DFT results

| formula | symmetry | theory | result |
|---|---|---|---|
| tetragonal BiInPt₅ | #123 | r²SCAN | elastic constant (C11) 218 GPa; elastic constant (C12) 149 GPa; elastic constant (C13) 146 GPa; elastic constant (C33) 212 GPa; elastic constant (C44) 46.3 GPa; elastic constant (C66) 84.9 GPa |
| triclinic Na₄O₅W | #2 | r²SCAN | elastic constant (C45) 9.4 GPa; elastic constant (C46) -0.7 GPa; elastic constant (C56) -1.6 GPa |